Simulation summary

r2SCAN predicts that SnNb2O6 [P-3m1, #164] has a cell volume of 103.0 Å³, a number of formula units Z of 1 and a volume per atom of 11.44 Å³.
r2SCAN predicts that AlAgBaF6 [P312, #149] has a conventional cell volume (9 atoms) of 146.2 Å³.
r2SCAN+rVV10 predicts that Hg2Zn4S5Se [R3m] has a unit cell volume (hexagonal axes) of 784.3 Å³, a number of atoms in the cell of 36 and a volume per atom of 21.79 Å³.
r2SCAN+rVV10 predicts that ThY3PSe5 [P21/m, #11] has a unit cell volume (20 atoms) of 491.2 Å³ and a volume per atom of 24.56 Å³.
r2SCAN predicts that Ga2Pd3Mg3 [Cmcm, #63] has a unit cell volume of 544.9 Å³ and a number of atoms in the cell of 32.
r2SCAN+rVV10 gives ZnAcI [P-3m1, #164] a cell volume V of 210.1 Å³, a number of atoms in the cell of 6 and a volume per atom of 35.01 Å³.
PBEsol predicts that HfIn5N6 [C2/m, #12] has a cell volume (Z = 2) of 307.8 Å³.
r2SCAN gives RuRbO3 [Fd-3m, #227] a unit cell volume (80 atoms) of 1139 Å³ and a volume per atom of 14.24 Å³.
r2SCAN+rVV10 predicts that AlScMgO4 [P2/m, #10] has a unit cell volume of 149.2 Å³ and a number of atoms in the cell of 14.
PET-OMAD-S (machine-learned potential) gives chalcopyrite AgInS2 [I-42d] a cell volume V of 382.3 Å³ and a number of atoms in the cell of 16.
PBEsol gives Cs2AuRhCl6 [Fm-3m] a cell volume (Z = 4) of 996.8 Å³.
LDA gives Cu3Sc [Fm-3m, #225] a volume of the unit cell (16 atoms) of 210.9 Å³.
PBEsol+U gives zinc-blende ZnS [F-43m] a unit-cell volume (8 atoms) of 147.1 Å³.
r2SCAN predicts that Sn3HfBa6O14 [Amm2, #38] has a volume of the conventional unit cell of 745.7 Å³, a number of atoms in the cell of 48 and a volume per atom of 15.54 Å³.
r2SCAN gives PtIr [Cmmm, #65] a volume of the conventional unit cell (Z = 2) of 60.48 Å³.
r2SCAN+U gives AlRuVO5 [P2/c] a cell volume (64 atoms) of 611.2 Å³.